a MnIr(112)/BAs(110) stack was studied in r²SCAN+rVV10 with HSE06 band edges (remark: this method failed a lab check: a barrier's change between two metals on one substrate), where its electron barrier equals 1.56 eV and its hole barrier equals 0.19 eV.
MgNbPd₄ (No. 12) was studied in r2SCAN meta-GGA, where its formation energy equals -0.46 eV per atom.
Electrons in CdIn4Sb4Se (R3m) was studied in r²SCAN + spin-orbit coupling (remark: The undoped crystal's own electrons and holes change the coefficient by 10 μV/K or more up to 10¹⁸ per cm³ at 300 K, up to 10¹⁸ at 600 K and up to 10¹⁹ at 900 K, and the second set's often at heavier doping and lower temperature too. Those values hang on the gap, and on giving electrons and holes the same relaxation time. r2SCAN can close a real gap. HSE06 gives these bands a gap of 0.09 eV), where its Seebeck coefficient at 900 K (doping 1e+18 per cm³) equals -68 μV/K and its Seebeck coefficient at 900 K (doping 1e+19 per cm³) equals -104 μV/K.
half-Heusler MnPtSn was studied in PET-OMat (a learned potential that was trained on PBE), at its own relaxed structure and not DFT's, where its formation energy equals -0.33 eV per atom.
Within r2SCAN meta-GGA, a random alloy of Cu2ZnGeS3.583Se0.417 (I-42m) is found to have a mixing energy of 3.0 meV/atom, an interaction parameter of 0.065 eV per shared site, a density of 4.55 g/cm³ and a volume above Vegard's law of 0.0 %.
MgCd₂Bi₂ (No. 164) was studied in WC, where its density of states within about 0.2 eV of the Fermi level equals 0.279 states/eV per atom, its shear modulus (Hill average) equals 6.08 GPa, its Young's modulus (Hill average) equals 17.44 GPa, its elastic constant C11 equals 52.97 GPa, its elastic constant C12 equals 49.73 GPa and its elastic constant C13 equals 32.17 GPa.
Within r2SCAN meta-GGA, Na₂Cu(CO₃)(PO₄) (No. 11) is found to have a mean Bader charge (Na) of 0.90 e, a mean Bader charge (Cu) of 1.47 e, a mean Bader charge (C) of 2.41 e, a mean Bader charge (P) of 3.87 e and a mean Bader charge (O) of -1.36 e.
Within r2SCAN meta-GGA, Ca₂ZrTiO₆ (No. 14) is found to have a rms displacement along one axis at 298 K (Ca) of 0.084 Å, a rms displacement along one axis at 298 K (Zr) of 0.059 Å, a rms displacement along one axis at 298 K (Ti) of 0.063 Å and a rms displacement along one axis at 298 K (O) of 0.081 Å.
BaCaZnSb₂ (No. 36) was studied in DFT (PBEsol), where its lowest optical phonon at the zone centre (negative if imaginary) equals 49.70 cm⁻¹.
Within r2SCAN meta-GGA, CsRbPbF₆ (No. 149) is found to have a mean Bader charge (Cs) of 0.95 e, a mean Bader charge (Rb) of 0.92 e, a mean Bader charge (Pb) of 2.48 e and a mean Bader charge (F) of -0.73 e.
Within r²SCAN+D3(BJ), C₂H₇N₃S₂ (No. 2) (at 1 gigapascals) is found to have a longest distance from N to its first shell of neighbours of 1.445 Å and a change in volume of -4.073 %.
CaZrPd₂ (No. 123) was studied in r2SCAN meta-GGA, where its mean Bader charge (Ca) equals 1.34 e, its mean Bader charge (Zr) equals 1.66 e and its mean Bader charge (Pd) equals -1.50 e.
Within r²SCAN+SOC, BaSr₂Cd (No. 139) is found to have a theoretical band gap of 0.00 eV.
Within r2SCAN meta-GGA, Bi₂O₃ (No. 114) (evaluated at temperature T = 300 K) is found to have a median free path (heat carriers) of 9.1 nm, a median speed (heat carriers) of 1.6 km/s and a median lifetime (heat carriers) of 7.1 ps.
Ca2Pd2In (Cmmm) was studied in r2SCAN meta-GGA, where its absorption of a small sphere in water (400 to 700 nm) equals 28 μm²/μm³ and its absorption of a small sphere in water (700 to 1350 nm) equals 7.9 μm²/μm³.
Within r2SCAN meta-GGA, CsCl-type HfCo is found to have a strain at the best match to InP(001) that keeps its symmetry of 6.8 %, a smallest cell that fits InP(001) within 2% of 87 Å², a strain at the best simple match to InP(001) that keeps its symmetry of 6.8 % and a strain at the best simple match to InP(001) of 6.8 %.